First-principles data

DFT (LDA) predicts that P1 Sb1 Y2 in P4/mmm has a cell volume V (4 atoms) of 98.46 Å³.